DFT results

We ran r2SCAN+U on rhodonite (manganese metasilicate) (at a temperature of 300 K) and found that its percentage ratio of third-order to harmonic forces under classical thermal sampling is 14, its percentage contribution of four-phonon processes to the scattering of heat-carrying phonons is 11 and its percentage of κ_lat carried by phonon coherences is 36.

When RbLiNpCl5 [C2/c] is calculated with r2SCAN+rVV10, the average volume per atom is 30 Å³/atom.

We ran r2SCAN with HSE06 band edges on an AuIn2/AlGaAs2(001) Schottky contact (remark: this method failed its lab check) and found that its electron Schottky barrier is 1.21 eV and its hole Schottky barrier is 0.53 eV.

When As2Ba6ClI3 [#12] is calculated with r2SCAN+rVV10, the formation energy from the elements is -1.8 eV/atom.

We ran r2SCAN meta-GGA on TiCo2NiSi5 [P3m1] (+1.6% uniaxial strain along [11-20]) and found that its near-Fermi-level density of states (DOS, window half-width ≈ 0.2 eV) is 0.370 states/eV per atom, its strain energy per atom is 2.235 meV atom⁻¹ and its σ_uniaxial (tensile > 0) is 3.459 GPa.

We ran r2SCAN+rVV10 on InMnScTe3 [#62] and found that its absolute local spin moment on Mn including SOC is 4.21 μB.

We ran MACE-MPA-0 (machine-learned potential) on Cu2Se3Si [#36] and found that its minimum optical phonon frequency ω_min at the Γ point (imaginary modes negative) is 47.47 cm^-1.

We ran r2SCAN+rVV10 on Bi5LaO9 [#8] and found that its electron effective mass m* is 1.20 m₀.

When Ba8Pt3Au [R-3m] is calculated with r2SCAN+rVV10, the number of electrons per f.u. not assigned to any atom is 0.03.

When CsEuF7Sc [#63] is calculated with HSE06 hybrid DFT, the calculated direct band gap is 4.83 eV.

When Al2BiY5 [#140] is calculated with r2SCAN meta-GGA, the plasma frequency is 1.90 eV, the Fermi velocity vF (rms) is 2.30 ×10⁵ m/s, the electrical resistivity times electron MFP is 33.8 ×10⁻¹⁶ Ω m², the lowest free-carrier plasma energy is 1.87 eV, the largest principal value of ωp is 1.97 eV and the resistivity scaling figure of merit ρλ for the best axis is 31.4 ×10⁻¹⁶ Ω m².

We ran r2SCAN meta-GGA on AlNd3NiS7 [#173] and found that its valence-band separation Ev1 − Ev2 within the VBM spin channel is 0.00 eV.